r²SCAN run on SnS, doped with 10^20.2 cm⁻³ Na, grown at 300 °C with anion share 0.7 finished: log10 of the free hole concentration p in cm⁻³ = 20.20, acceptor binding energy = 0.00141 eV, decimal logarithm of the solubility in atoms per cubic centimetre = 20.11, dopant chemical potential relative to saturation = 0.0318 eV